We ran r²SCAN+rVV10 with HSE06 band edges on a Sr-for-Ag substitution in Ag2Al2Te3Se in C2 (in the growth that favours it most) and found that its E_f(q = +1, E_F = E_VBM) is 1.01 eV and its E_f(q = -1, E_F = E_VBM) is 4.80 eV.
When holes in LuPdAs in P-62m is calculated with r²SCAN with spin–orbit coupling (remark: The undoped crystal's own electrons and holes change the coefficient by 10 μV/K or more up to 10²⁰ per cm³ at 300 K, up to 10²¹ at 600 K and up to 10²¹ at 900 K, and the second set's often at heavier doping and lower temperature too. Those values, of which some even have their sign reversed, hang on the overlap, and on giving electrons and holes the same relaxation time. r2SCAN can close a real gap. HSE06 gives these bands no gap), the maximum power factor per unit relaxation time (PF/τ) at 300 K is 4.9 ×10¹⁰ W/(m K² s), the maximum power factor per unit relaxation time (PF/τ) at 600 K is 8.3 ×10¹⁰ W/(m K² s) and the maximum power factor per unit relaxation time (PF/τ) at 900 K is 8.3 ×10¹⁰ W/(m K² s).
We ran r2SCAN meta-GGA on Ag3Au3Al2 in Pmmm (remark: elastically unstable) and found that its single-crystal elastic constant C11 is 198 GPa, its single-crystal elastic constant C12 is 61.4 GPa, its single-crystal elastic constant C13 is 129 GPa, its single-crystal elastic constant C22 is 192 GPa, its single-crystal elastic constant C23 is 123 GPa and its single-crystal elastic constant C33 is 132 GPa.
When a neutral Si-on-Pd antisite (11-fold site) in YPd5Si in P4/mmm (28-atom cell, from the pure elements) is calculated with DFT (PBEsol), the formation enthalpy is 1.56 eV.
We ran r²SCAN+rVV10 on C8H8Br2 in P21/c and found that its modulus of rigidity (G) is 6.9 GPa, its Young's modulus of elasticity is 17.5 GPa, its Poisson ratio is 0.26, its ρ is 2.19 g/cm³, its bulk modulus (K) is 12.2 GPa and its universal anisotropy is 2.4.
We ran HSE06 hybrid DFT on an Al-for-Ge substitution in LaInGeS4 in P21 (remark: further charges may be stable) and found that its (1+/1-) defect level above the top of the valence band is 0.51 eV and its (1+/1-) defect level below the bottom of the conduction band is 1.66 eV.
When amorphous silicon aluminum calcium oxide (Si0.55Al0.28Ca0.17O1.69) is calculated with r²SCAN with HSE06's shift (remark: a learned potential made the glass), the calculated band gap energy by the Tauc method is 6.65 eV and the refractive index n at λ = 633 nm is 1.561.
We ran r²SCAN+rVV10 on rhombohedral In6WO12 (12-3-1) with a tetragonal CoSn2 (101) overlayer (remark: this method failed a lab check: work of separation) and found that its interfacial work of separation is 1.01 J/m².
We ran r²SCAN with spin–orbit coupling on holes in the valence band of Y6UO12 in R-3 (remark: The holes are so heavy that they may hop rather than move in bands, which the calculation assumes) and found that its thermopower S with 1e+18 carriers/cm³ at 900 K is 851 μV K⁻¹, its thermopower S with 1e+19 carriers/cm³ at 900 K is 653 μV K⁻¹, its thermopower S with 1e+20 carriers/cm³ at 900 K is 454 μV K⁻¹ and its thermopower S with 1e+21 carriers/cm³ at 900 K is 256 μV K⁻¹.
We ran r²SCAN+rVV10 on ditin trisulfide in C2/m and found that its frequency of the lowest Γ-point optical mode (negative values denote imaginary frequencies) is 52.99 cm^-1.
We ran r²SCAN+rVV10 with HSE06 band edges on a vacant S site in galena (lead sulphide) in Fm-3m (remark: further charges may be stable) and found that its full width at half maximum of the emission band at 300 K for hole capture at charge 0 is 0.27 eV.
When SrDy2S4 in Pnma is calculated with r2SCAN meta-GGA, the single-crystal elastic constant C44 is 42.4 GPa, the single-crystal elastic constant C55 is 26.8 GPa and the single-crystal elastic constant C66 is 32.0 GPa.
We ran r²SCAN+rVV10 shifted to the HSE06 gap on CsPuHBr6 in P1 and found that its refractive index at 589 nm nearly normal to the ac plane is 1.94, its refractive index at 589 nm for light polarized at 6° to a is 2.10 and its principal index of refraction at λ = 589 nm with vibration direction 6° from c is 2.29.
We ran r²SCAN with HSE06 band edges on a Si-for-B substitution in Al7BN8 in Cm (in the growth that favours it most) and found that its defect formation energy E^f for a mid-gap Fermi level is -2.48 eV.
We ran r²SCAN+rVV10 on GaAl5N5Sb in P3m1 and found that its E_f is -1.31 eV atom⁻¹.
We ran PBEsol+DMFT on a Hf-for-Mo substitution in molybdenum hemicarbide in P-31m (1 in 18) and found that its largest lasting magnetic moment of any d shell in the paramagnetic regime is 0.120 μ_B and its largest instantaneous d-electron local moment is 1.750 μ_B.
When Na2AsH in I4mm is calculated with r2SCAN meta-GGA, the K_0 is 21 GPa.
We ran HSE06 hybrid DFT on C6H14CuN2O5 in C2/c and found that its largest magnitude of the magnetisation integrated over one Cu-centred atomic sphere is 0.73 μ_B.
We ran r2SCAN meta-GGA on Sc2Co3Sn in P63/mmc and found that its absolute value of the spin moment μ_S at the Sc site (SOC included) is 0.36 μ_B, its absolute value of the spin moment μ_S at the Co site (SOC included) is 1.69 μ_B and its spin contribution to the total magnetic moment with SOC is 3.52 μB per formula unit.
When ErCo(CN)6·4H2O in Cmcm is calculated with r²SCAN+rVV10, the E_f is -0.60 eV atom⁻¹.
When B2NAs in Pmn21 is calculated with MACE-MPA-0 (machine-learned potential) (remark: doubtful: it relaxed to a cell whose proportions differ from the given one's by over 8%), the maximum zone-centre vibrational frequency of the computational cell is 819.1 cm^-1.
When holes in the valence band of ZnGa2GeN4 in I-42m is calculated with r²SCAN with spin–orbit coupling, the thermopower S with 1e+18 carriers/cm³ at 900 K is 783 μV K⁻¹, the thermopower S with 1e+19 carriers/cm³ at 900 K is 585 μV K⁻¹, the thermopower S with 1e+20 carriers/cm³ at 900 K is 388 μV K⁻¹ and the thermopower S with 1e+21 carriers/cm³ at 900 K is 202 μV K⁻¹.
When AgInSb in Ima2 is calculated with DFT-LDA, the mean atomic volume is 22.4 Å3/atom.
We ran r2SCAN meta-GGA on Zn2PdF8 in C2/m and found that its single-crystal elastic constant C44 is 25.4 GPa, its single-crystal elastic constant C55 is 14.1 GPa, its single-crystal elastic constant C66 is 19.7 GPa, its single-crystal elastic constant C15 is 10.3 GPa, its single-crystal elastic constant C25 is -3.6 GPa and its single-crystal elastic constant C35 is -1.5 GPa.
We ran DFT (PBEsol) on V4InGaC2 in P-6m2 and found that its E_f is -0.51 eV atom⁻¹.
When Na2In2IrO6 in C2/m is calculated with r2SCAN meta-GGA, the mean Na Bader volume is 8.5 Å³, the mean In Bader volume is 12.3 Å³, the mean Ir Bader volume is 12.7 Å³ and the mean O Bader volume is 14.9 Å³.
When γ-CsPbI3 in Pnma (+1% biaxial strain in the (001) plane, other dimensions held) is calculated with DFT (PBEsol) (remark: without LO-TO splitting), the highest-frequency Γ mode without LO–TO splitting is 114 cm^-1.
When a vacant Sb site in yttrium platinum antimonide in F-43m is calculated with r²SCAN with HSE06 band edges (remark: further charges may be stable), the number of unpaired electrons per defect of charge +1 is 0.00, the number of unpaired electrons per defect of charge 0 is 1 and the number of unpaired electrons per defect of charge -1 is 2.
When neutral H at an interstitial site in Cu3P2O8 in R3 (26-atom cell) is calculated with HSE06 hybrid DFT (remark: not the ground state; doubtful), the calculated largest energy gap near the Fermi level is 2.756 eV.
When ScHf2ZrP4 in P2/m is calculated with r2SCAN meta-GGA, the occupied P 3p band center relative to the Fermi level is -4.15 eV.
We ran r2SCAN meta-GGA on LaRuSn2 in Cmcm and found that its maximum ρλ over the transport axes is 29.0 ×10⁻¹⁶ Ω m².
When CuInSiS4 in I-4 (at 300 K) is calculated with r2SCAN meta-GGA, the wavenumber below which vibrational modes carry 50% of the heat current is 37 cm^-1 and the wavenumber below which vibrational modes carry 90% of the heat current is 63 cm^-1.